Calculated properties

Compound	Symmetry	Case	Functional	Remark	Seebeck coefficient at 900 K (doping 1e+18 per cm³) [μV/K]	Seebeck coefficient at 900 K (doping 1e+19 per cm³) [μV/K]	Seebeck coefficient at 900 K (doping 1e+20 per cm³) [μV/K]	Seebeck coefficient at 900 K (doping 1e+21 per cm³) [μV/K]
half-Heusler YNiSb	-	conduction-band electrons	r2SCAN + SOC	The undoped crystal's own electrons and holes change the coefficient by 10 μV/K or more up to 10¹⁹ per cm³ at 600 K and up to 10²⁰ at 900 K, and the second set's often at heavier doping and lower temperature too. Those values, of which some even have their sign reversed, hang on the gap, and on giving electrons and holes the same relaxation time. HSE06 gives these bands a gap of 0.39 eV	13	-58	-292	-150
copper aluminum selenide (CuAl₃Se₅)	P1	p-type transport	HSE06 + SOC	-	762	564	368	186